Calculations on RhIn3 (space group Cmcm) with r2SCAN yield a calculated Eg of 0.0 eV.
With PBEsol, we obtain for CrMn2Ru (space group Fm-3m) (remark: doubtful) a calculated Eg of 0.0 eV.
Calculations on HfSn3S8 (space group R-3m) (fixed TiSn3S8 cell) with HSE06 yield a calculated Eg of 1.6 eV.
Calculations on MgHfIrAl (space group F-43m) with HSE06 yield a calculated Eg of 1.5 eV.
With HSE06, we obtain for TiPdIn (space group Cmcm) (on the lattice of HfPdIn) a calculated Eg of 0.0 eV.
Calculations on MgSeF6 (space group P21/c) with HSE06 yield a calculated Eg of 6.0 eV.
With HSE06, we obtain for Ti2WAl (space group Fm-3m) a calculated Eg of 0.0 eV.
With r2SCAN, we obtain for Ba2Ga2O5 (space group Imma) a calculated Eg of 1.8 eV.
Calculations on FeRh4 (space group I4/m) with HISS (remark: not the ground state) yield a calculated Eg of 0.0 eV.
With HSE06, we obtain for Tl2AgNp3O12 (space group R-3m) a calculated Eg of 2.3 eV.
With r2SCAN, we obtain for Rb2WMoN4 (space group I-4) a calculated Eg of 0.0 eV.
Calculations on C5H11CuN3O3 (space group P-1) with r2SCAN+rVV10 yield a calculated Eg of 2.0 eV.
Calculations on ordered Si2.5Ge1.5C (space group Cm) (at 3 GPa) with r2SCAN yield a calculated Eg of 0.0 eV.
Calculations on RbYO2 (space group R-3m) with r2SCAN yield a calculated Eg of 4.2 eV.
With HSE06, we obtain for ordered Cd0.2Hg0.6Zn0.2S (space group R3m) (at 1 GPa) a calculated Eg of 0.9 eV.
With HSE06, we obtain for La2AuCu (space group Pmc21) a calculated Eg of 0.0 eV.